1. InGaP2 (001) covered by Co2Si: r2SCAN with HSE06 band edges (remark: this method failed a lab check: a barrier's change between two contacts on one III–V crystal; this method failed a lab check: a barrier's change between two nitrides or other such compounds on Si or Ge) electron barrier 0.92 eV, hole barrier 0.82 eV
2. CaSn2Ge (P4/mmm, no. 123): r2SCAN meta-GGA field gradient Vzz (Ge) 9.45 ×10²¹ V/m², field gradient's asymmetry (Ge) 0.00, quadrupole coupling size (Ge) 44.8 MHz, highest NQR line (Ge) 7.47 MHz
3. Ga3AlNAs3 (Pmm2, no. 25): rev-vdW-DF2 formation energy -0.22 eV per atom
4. Ag5Sn (R32, no. 155), +2.4% biaxial strain in the (10-10) plane: MVS computed band gap 0.00 eV